* Mg2AlGa3O8 (R-3m, no. 166): AM05 volume of the conventional unit cell (hexagonal axes) 430.0 Å³, number of formula units Z 3
* Sn2Te3 (R-3m): rev-vdW-DF2 cell volume V (hexagonal axes, 15 atoms) 475.1 Å³
* Rb2As4O7 (C2, no. 5): DFT-r2SCAN volume of the unit cell (26 atoms) 563.7 Å³
* RaSi (Cmcm, no. 63): DFT-r2SCAN volume of the conventional unit cell (Z = 4) 272.0 Å³
* TaSiC2 (P3m1, no. 156): DFT-r2SCAN cell volume V 49.27 Å³, number of formula units Z 1
* Na2US3 (C2/m): mBEEF (remark: doubtful: the cell isn't fully relaxed) volume of the conventional unit cell 549.1 Å³, number of formula units Z 4, volume per atom 22.88 Å³
* InGaPBi (P3m1, no. 156): DFT-HSE06 cell volume V (4 atoms) 114.1 Å³
* K2NaMnAs2 (Ibam, no. 72): DFT-PBE cell volume 679.0 Å³, number of atoms in the cell 24
* Nb2CH2 (P-3m1, no. 164): DFT-PBEsol volume of the conventional unit cell (Z = 1) 45.50 Å³, volume per atom 9.100 Å³
* HgTl2O (R-3m, no. 166): HSE06+D3 unit cell volume (hexagonal axes, 12 atoms) 282.6 Å³
* LaAu2AgGa2 (P-3m1, no. 164): AM05 unit cell volume 119.2 Å³, number of atoms in the cell 6
* Ni3IrCo4 (C222, no. 21): DFT-PBEsol (remark: doubtful: it relaxed to a cell whose proportions differ from the given one's by over 8%) unit-cell volume (16 atoms) 175.1 Å³
* chalcopyrite BeGeAs2: DFT-r2SCAN conventional cell volume (16 atoms) 316.3 Å³
* anti-Ruddlesden-Popper Ba4Sb2O (I4/mmm): PBE+D3(BJ) unit cell volume (14 atoms) 496.0 Å³
* Cs(OF2)(PF6) (P-1, no. 2): r2SCAN+rVV10 unit cell volume 330.9 Å³, number of atoms in the cell 22
* rocksalt NbC: SevenNet-l3i5 (machine-learned potential) unit cell volume (8 atoms) 91.46 Å³
* hcp Mg (P63/mmc, no. 194): RPBE+D3 volume of the unit cell 46.80 Å³, number of atoms in the cell 2
* KAg2YBr6 (R3, no. 146): r2SCAN+rVV10 cell volume V (hexagonal axes) 916.5 Å³, number of atoms in the cell 30
* Ba2SnSiS6 (C2, no. 5): DFT-r2SCAN unit cell volume 546.4 Å³, number of formula units Z 2
* SrLiZn (P4/nmm, no. 129): AM05 unit-cell volume 162.1 Å³, number of formula units Z 2
* TiNi2Pt (P4/mmm, no. 123): DFT-r2SCAN volume of the conventional unit cell (4 atoms) 50.72 Å³
* Na12Co4SiO4(CO3)4(PO4)3 (P1, no. 1): r2SCAN+U cell volume 600.1 Å³, number of formula units Z 1
* Li2Mn3Si3O10 (C2/c, no. 15): r2SCAN+U volume of the conventional unit cell 807.8 Å³, number of formula units Z 4, volume per atom 11.22 Å³
* TaPd (P4/nmm): EAM (force field) (remark: doubtful: it relaxed to a cell whose proportions differ from the given one's by over 8%) unit cell volume 68.58 Å³, number of formula units Z 2